With r²SCAN+rVV10 with HSE06 band edges, we obtain for the BaMg2As2(0001)/La2TiO5(001) heterojunction a valence offset (film less substrate) of 3.15 eV and a conduction offset (film less substrate) of -0.37 eV.

Calculations on Pnma GeS(100) on P-3m1 HfS2(0001) with r²SCAN+rVV10 with HSE06 band edges yield a valence offset (film less substrate) of 1.43 eV and a conduction offset (film less substrate) of 1.27 eV.

With r²SCAN+rVV10 with HSE06 band edges, we obtain for the LaYO3(110)/Ba3Nb2O8(0001) heterojunction a valence offset (film less substrate) of 1.76 eV and a conduction offset (film less substrate) of 1.93 eV.

With r²SCAN+rVV10 with HSE06 band edges, we obtain for the ThS2(001)/hexagonal MoTe2(0001) heterojunction a valence offset (film less substrate) of 0.0949 eV and a conduction offset (film less substrate) of 0.534 eV.

Calculations on the Ba2Bi2O5(100)/hexagonal ZnS(10-10) [4H polytype] heterojunction with r²SCAN+rVV10 with HSE06 band edges yield a valence offset (film less substrate) of 0.476 eV and a conduction offset (film less substrate) of -0.237 eV.

Calculations on the SrF2(111)/Li2S(111) heterojunction with r²SCAN+rVV10 with HSE06 band edges yield a valence offset (film less substrate) of -4.22 eV and a conduction offset (film less substrate) of 0.524 eV.

Calculations on the InP(110)/cubic LaAlO3(110) heterojunction with r²SCAN+rVV10 with HSE06 band edges yield a valence offset (film less substrate) of 2.60 eV and a conduction offset (film less substrate) of -0.888 eV.

Calculations on the MgTe2(110)/BaSnO3(110) heterojunction with r²SCAN+rVV10 with HSE06 band edges yield a valence offset (film less substrate) of 2.82 eV and a conduction offset (film less substrate) of 1.98 eV.